Calculated properties

Compound, Symmetry, System, Functional, Remark, Result
BaNiFeF₇, Cc, -, r²SCAN+U and HSE06, -, wavenumber ν̃ of the most intense IR line 447 1/cm; integrated molar absorption coefficient of the strongest IR band 377 km/mol; total IR intensity 2689 km/mol; highest polar longitudinal optical phonon frequency 605 1/cm
RbNaFe₂Br₈, C2/m, -, HSE06 hybrid DFT, -, calculated E_g^dir 3.05 eV
Ta₄NiH₅, F222, -, r2SCAN meta-GGA, -, elastic shear modulus 49 GPa; elastic modulus 136 GPa
MnRh₂IrS₈, P2/m, -, r2SCAN meta-GGA, -, Mn 3d PDOS per atom integrated over occupied states 5.8; occupied Mn 3d band center relative to the Fermi level -2.33 eV; Rh 4d PDOS per atom integrated over occupied states 7.9; occupied Rh 4d band center relative to the Fermi level -3.94 eV; Ir 5d PDOS per atom integrated over occupied states 7.5; occupied Ir 5d band center relative to the Fermi level -4.44 eV
bixbyite In₂O₃, Ia3̄, Mg_In, HSE06 hybrid DFT, shallow levels aren't counted, lower limit of the stable charge-state range -1 e
CdHg₃Se₄, R3m, at 0.5 GPa, r2SCAN meta-GGA, -, volume per atom 29.1 Å^3/atom
TiNiBi, Pmma, -, r²SCAN+rVV10, -, volume per atom 20.0 Å^3/atom
NiFeSi₂O₆, C2/c, -, HSE06 hybrid DFT, -, calculated E_g^dir 3.88 eV